First-principles data

GaPb2NaI6 [R3, rhombohedral] by r2SCAN+rVV10 -> shortest Na–I distance 3.14 Å, shortest Ga–I distance 3.20 Å, shortest Pb–I distance 3.20 Å
Cu2SrRaO4 [P4/mmm, tetragonal] by r²SCAN -> shortest Cu–O distance 1.98 Å, shortest Sr–O distance 2.60 Å, shortest Ra–O distance 2.84 Å
Co9YSi4 [I4/mcm, tetragonal] by r²SCAN -> Co–Co nearest-neighbor distance 2.25 Å, shortest Co–Si distance 2.28 Å, shortest Y–Co distance 3.10 Å
KAsH [C2/m, monoclinic] by r²SCAN -> shortest As–H distance 1.54 Å, shortest K–H distance 2.77 Å
Pd3CoSc4 [P4/mmm, tetragonal] by r²SCAN -> shortest Sc–Co distance 2.76 Å, shortest Sc–Pd distance 2.81 Å
AgRb2Br3Cl [Amm2, orthorhombic] by r2SCAN+rVV10 -> shortest Ag–Cl distance 2.46 Å, shortest Ag–Br distance 2.56 Å, shortest Rb–Cl distance 3.32 Å
Cr3MoV4 [Pmmm, orthorhombic] by r²SCAN -> shortest V–Cr distance 2.53 Å, shortest V–Mo distance 2.57 Å
S2I2O11 [P21/c, monoclinic] by r2SCAN+rVV10 -> shortest S–O distance 1.43 Å, shortest I–O distance 1.75 Å
SnPd2La5 [I4/mcm, tetragonal] by r²SCAN -> shortest La–Pd distance 3.13 Å, shortest La–Sn distance 3.47 Å
YNi9Zn2 [R-3m] by r²SCAN -> Ni–Ni nearest-neighbor distance 2.32 Å, shortest Ni–Zn distance 2.71 Å, shortest Y–Ni distance 2.75 Å
UBiPb2O8 [Cmmm, orthorhombic] by r²SCAN -> shortest U–O distance 2.05 Å, shortest Pb–O distance 2.21 Å, shortest Bi–O distance 2.29 Å
NiFeZrSi2 [I-4m2, tetragonal] by r²SCAN -> shortest Fe–Si distance 2.26 Å, shortest Ni–Si distance 2.26 Å, shortest Zr–Si distance 2.91 Å
Zn8Cu3Ba3 [Immm, orthorhombic] by r²SCAN -> shortest Cu–Zn distance 2.44 Å, Zn–Zn nearest-neighbor distance 2.47 Å, shortest Ba–Cu distance 3.15 Å, shortest Ba–Zn distance 3.40 Å
Ga2LiCsH8 [R-3, rhombohedral] by r²SCAN -> shortest Ga–H distance 1.58 Å, shortest Li–H distance 2.03 Å, shortest Cs–H distance 3.06 Å
VOF3 [Pca21, orthorhombic] by r2SCAN+rVV10 -> shortest V–O distance 1.56 Å, shortest V–F distance 1.73 Å
Sn2GaV2 [Cmce, orthorhombic] by r²SCAN -> shortest V–Ga distance 2.58 Å, shortest V–Sn distance 2.77 Å
Ag3Pt2 [R-3m, rhombohedral] by r²SCAN -> Ag–Ag nearest-neighbor distance 2.81 Å, Pt–Pt nearest-neighbor distance 2.81 Å
GaFrO2 [Ima2, orthorhombic] by r²SCAN -> shortest Ga–O distance 1.84 Å, shortest Fr–O distance 3.13 Å
Ga9Ir3Sr2 [C2/c, monoclinic] by r²SCAN -> shortest Ir–Ga distance 2.58 Å, Ga–Ga nearest-neighbor distance 2.67 Å, shortest Sr–Ga distance 3.12 Å
Ti4SnC2Bi [P-6m2] by r²SCAN -> shortest Ti–C distance 2.14 Å, shortest Ti–Sn distance 2.97 Å, shortest Ti–Bi distance 3.03 Å
Rb2CeUTe4 [P2/m] by r2SCAN+rVV10 -> shortest U–Te distance 3.19 Å, shortest Ce–Te distance 3.21 Å, shortest Rb–Te distance 3.63 Å
BiGeSbO6 [P312, trigonal] by r²SCAN -> shortest Ge–O distance 1.90 Å, shortest Sb–O distance 1.98 Å, shortest Bi–O distance 2.39 Å
Cu3PdLa2 [Pmm2, orthorhombic] by r²SCAN -> Cu–Cu nearest-neighbor distance 2.45 Å, shortest Pd–Cu distance 2.56 Å, shortest La–Cu distance 3.12 Å, shortest La–Pd distance 3.14 Å
C9H15GdO12 [Cc, monoclinic] by r2SCAN+rVV10 -> shortest H–O distance 0.97 Å, shortest H–C distance 1.08 Å, shortest C–O distance 1.25 Å, C–C nearest-neighbor distance 1.39 Å, shortest Gd–O distance 2.36 Å